First-principles data

## Cd2Hg2ZnSe2S3 (space group Cm)
DFT-PBEsol results
conventional cell volume: 502.2 Å³
number of formula units Z: 2

## LaNi2H7 (space group P6/mmm)
DFT-r2SCAN results
cell volume (Z = 1): 78.10 Å³

## GaAl2N3 (space group Cc)
MACE-MPA-0+D3(BJ) (machine-learned potential) results
volume of the conventional unit cell: 258.2 Å³
number of atoms in the cell: 24
volume per atom: 10.76 Å³

## Li4BaAs2 (space group R-3m)
SevenNet-0+D3(BJ) (machine-learned potential) results
unit cell volume (hexagonal axes, Z = 3): 413.7 Å³
volume per atom: 19.70 Å³

## SrLaNi2Sb2 (space group P-3m1)
DFT-r2SCAN results
unit-cell volume (6 atoms): 147.7 Å³
volume per atom: 24.61 Å³

## Mo3ReS8 (space group Pmm2)
GFN1-xTB (tight binding) results
remark: doubtful: it relaxed to a cell whose proportions differ from the given one's by over 8%
volume of the conventional unit cell: 212.9 Å³
number of atoms in the cell: 12

## CaMgSi (space group Pnma)
r²SCAN+D4 results
unit cell volume: 271.4 Å³
number of formula units Z: 4
volume per atom: 22.62 Å³

## BaPd2Ge2 (space group I4/mmm)
DFT-r2SCAN results
conventional cell volume: 222.8 Å³
number of atoms in the cell: 10

## Mg3Zn3S2Se2Te2 (space group C2)
DFT-r2SCAN results
cell volume: 606.3 Å³
number of formula units Z: 2
volume per atom: 25.26 Å³

## Ni2TlAl (space group P4/mmm)
MACE-MPA-0 (machine-learned potential) results
volume of the conventional unit cell: 58.01 Å³
number of formula units Z: 1

## K2HfBr6 (space group C2/m)
DFT-r2SCAN results
volume of the conventional unit cell: 603.5 Å³
number of formula units Z: 2

## CsRbHCl (space group R3m)
LC-ωPBE results
unit cell volume (hexagonal axes): 421.4 Å³
number of formula units Z: 3
volume per atom: 35.11 Å³

## AlIn3Sn2S2 (space group C2)
DFT-r2SCAN results
cell volume: 470.8 Å³
number of formula units Z: 2

## BaErF5 (space group C2/c)
DFT-r2SCAN results
volume of the unit cell (Z = 4): 409.9 Å³

## ordered Rb1.5Li1.5FeF6 (space group Ia-3d)
r²SCAN+U results
unit cell volume (160 atoms): 2330 Å³

## Mg2ScTaO6 (space group R3)
DFT-r2SCAN results
cell volume V (hexagonal axes, Z = 3): 329.1 Å³

## infinite-layer CaCuO2
rev-vdW-DF2 results
unit cell volume: 47.89 Å³
number of atoms in the cell: 4

## LiSmS2 (space group Fd-3m)
DFT-PBEsol results
cell volume V (Z = 16): 1323 Å³

## Li3SbS4 (space group I4/mmm)
WC results
volume of the conventional unit cell (Z = 2): 283.1 Å³

## cubic NbC
DFT-PBE results
unit-cell volume: 89.69 Å³
number of atoms in the cell: 8

## Al5P3As2 (space group C2)
GFN1-xTB (tight binding) results
volume of the unit cell: 428.7 Å³
number of formula units Z: 2
volume per atom: 21.43 Å³

## Y3Pd7Au2 (space group I4/mmm)
DFT-r2SCAN results
unit-cell volume: 423.6 Å³
number of formula units Z: 2

## Ca4PbTe5 (space group I4/mmm)
PET-MAD-S 1.6 (machine-learned potential) results
unit cell volume: 661.4 Å³
number of atoms in the cell: 20

## Mg2CdZn2Se5 (space group Imm2)
PET-OMat-S (machine-learned potential) results
unit cell volume: 522.9 Å³
number of formula units Z: 2